Simulation summary

BaMg6Bi4 (space group No. 139)
functional: r2SCAN+rVV10
bare intraband plasma frequency ħω_p: 2.85 eV
minimum unscreened ħω_p over polarizations: 2.63 eV
position of the lowest plasmon resonance: 11.19 eV
solar absorptance α_s (opaque): 55 %
daylight transmission at 10 nm thickness: 31 %
hyperbolic bandwidth: 0.00 eV

BaRuB (space group No. 129), recoil-free γ-ray resonance absorption by ruthenium-99
functional: r2SCAN+rVV10
ruthenium isomer shift referenced to metallic ruthenium: -0.12 mm/s
Ru Mössbauer quadrupole coupling constant e²qQ: 1.33 mm/s
asymmetry parameter η of the Ru EFG tensor: 0.00

ScZr3Zn8 (space group P3m1)
functional: r²SCAN
saturation magnetization: 0.27 T
spin polarization ratio at the Fermi level: 2 %

Sr3MnBr8 (space group No. 21)
functional: r2SCAN+U+rVV10 shifted to the HSE06 gap
E_onset (direct absorption, α = 1/μm): 5.62 eV
calculated absorption onset energy minus bandgap: 0.68 eV
E_onset (direct absorption, α = 10/μm): 5.92 eV
linear absorption coefficient (direct transitions, 589 nm): 0.00 per μm
η_max of an ideal 0.5 μm thick solar cell (direct transitions only): 0.0 %

BaCr2S4 (space group Pmmn)
functional: r²SCAN
electron m* (∥ a): 1.2 m0
m_e*[001]: 1.6 m0
electron effective mass along b: 34 m0

Rb4Tl2PbHg8CdS16 (space group No. 22)
functional: r2SCAN+rVV10
cell volume per atom: 28.1 A^3/atom

BaYAgSe3 (space group No. 63), conduction-band electrons
functional: HSE06+SOC
600 K Seebeck coefficient when doped to 1e+18 carriers per cubic centimeter: -537 μV K⁻¹
600 K Seebeck coefficient when doped to 1e+19 carriers per cubic centimeter: -340 μV K⁻¹
600 K Seebeck coefficient when doped to 1e+20 carriers per cubic centimeter: -159 μV K⁻¹
600 K Seebeck coefficient when doped to 1e+21 carriers per cubic centimeter: -47 μV K⁻¹

BaAl2Ga2O7 (space group No. 176)
functional: HISS
bulk modulus B_0: 172 GPa